non-crystalline (SrO)₀.₄₆₂(Ta₂O₅)₀.₁₈₃(ZrO₂)₀.₃₅₅ by r2SCAN+rVV10 (remark: a learned potential made the glass) => κ_min (Cahill-Pohl, 300 K) 0.75 W/(m·K), high-T Cahill-Watson-Pohl minimum thermal conductivity 0.81 W/(m·K), longitudinal sound velocity 4.36 km s⁻¹, transverse elastic wave velocity 2.25 km s⁻¹
non-crystalline (ZnO)₀.₄(SnO₂)₀.₃₄₄(In₂O₃)₀.₁₁₁(WO₃)₀.₁₄₄ by r2SCAN+rVV10 (remark: a learned potential made the glass) => κ_min (Cahill-Pohl, 300 K) 0.89 W/(m·K), high-T Cahill-Watson-Pohl minimum thermal conductivity 0.99 W/(m·K), longitudinal sound velocity 4.81 km s⁻¹, transverse elastic wave velocity 2.44 km s⁻¹